crystal, symmetry, method, remark, result
Sc7Mn2S10, C2/m, r²SCAN+rVV10, -, total spin moment per formula unit 0.00 μB
delta-tantalum mononitride, Fm-3m, DFT-r2SCAN, -, total magnetic moment 0.00 μB/formula unit
Gd6MnPo2, P-62m, DFT-r2SCAN, -, magnetic moment 44.84 μB/formula unit
gersdorffite-P213 (nickel sulfarsenide), -, DFT-r2SCAN, the magnetic order is undecided, total spin moment 0.4 μB/formula unit
VFe9Al2, P4/mmm, DFT-r2SCAN, -, total magnetization 19.34 μB per formula unit
Ga2SiO5, Pnma, r²SCAN+rVV10, -, total magnetic moment 0.00 μB/formula unit
BeLi2NaF6, C2/c, DFT-r2SCAN, -, total magnetic moment per formula unit 1.0 μB
In3AgNd, I4mm, DFT-HSE06, another spin order may be lower, magnetic moment 3.07 μB per formula unit